DFT results

At the full matrix elements in PBEsol, on HSE06's bands level, LiPSr (P6_3/mmc) shows a mobility of electrons from a full-matrix-element calculation of 49 cm2/V·s.